Simulation summary

crystal & symmetry & method & remark & NbNi–VNi mixing energy (P4/nmm endmembers as reference) [meV/atom] \\
\hline
Nb-V-Ni compound NbVNi₂ & Imma, orthorhombic & WC & doubtful: it includes the strain energy of another functional's geometry & 35.65 \\